Calculated properties

We ran r2SCAN with HSE06 band edges on the point defect Mg_Nd in PbFCl-type NdOCl (remark: further charges may be stable) and found that its FWHM at 300 K of the luminescence from electron capture by a centre of charge 0 is 0.64 eV.

We ran HSE on the point defect P_N in AlN (remark: further charges may be stable) and found that its FWHM at 300 K of the luminescence from electron capture by a centre of charge +1 is 0.58 eV.

When the point defect V_O in Y3ScO6 in Cmc21, no. 36 (8b (0.16, 0.01, 0.27)) is calculated with r2SCAN with HSE06 band edges, the photoluminescence linewidth at 300 K for recombination of a valence-band hole with the defect in charge state +1 is 0.68 eV.

We ran r2SCAN+rVV10 with HSE06 band edges on the point defect Mn_Sc in Rb2YScTe4 in P2/m, no. 10 and found that its FWHM at 300 K of the luminescence from electron capture by a centre of charge 0 is 0.31 eV.

When Zn vacancy in ZnTiF6 in R-3 is calculated with r2SCAN with HSE06 band edges, the FWHM at 300 K of the luminescence from electron capture by a centre of charge -1 is 0.98 eV.

When the point defect S_In in BiInS3 in P21/m, no. 11 is calculated with r2SCAN+rVV10 with HSE06 band edges, the photoluminescence linewidth at 300 K for recombination of a valence-band hole with the defect in charge state -1 is 0.39 eV.

We ran r2SCAN with HSE06 band edges on S on F's site in SrMgF4 in Cmc21 (site 4a at 0 0.08 0.57) (remark: further charges may be stable) and found that its FWHM at 300 K of the luminescence from electron capture by a centre of charge 0 is 0.77 eV.

When the point defect V_Sb in CdGaSbSe in R3m, no. 160 is calculated with r2SCAN+rVV10 with HSE06 band edges (remark: further charges may be stable), the photoluminescence linewidth at 300 K for recombination of a valence-band hole with the defect in charge state -3 is 0.21 eV.